Simulation summary

At the r2SCAN+rVV10 level, Fm-3m Na2S (110) on a P2_1/m PbTi3O7 (100) substrate, coincidence cell 3 shows a separation work of 0.565 J/m2, a minimum atom–atom distance between film and substrate of 2.16 Å and an interface dipole of 0.143 eV.